At the r2SCAN's bands fitted to HSE06's (with spin-orbit coupling) level, AgZn2GaTe4 in I-42m (temperature: 900, bands: hse06, carriers: electrons, doping: 19) shows a HSE06 band gap of the underlying bands, including spin–orbit coupling of 1.48 eV.
At the r2SCAN's bands fitted to HSE06's (with spin-orbit coupling) level, Cu2CdO4 in I4_1/a, #88 (temperature: 900, bands: hse06, carriers: electrons, doping: 19) shows a HSE06 band gap of the underlying bands, including spin–orbit coupling of 1.76 eV.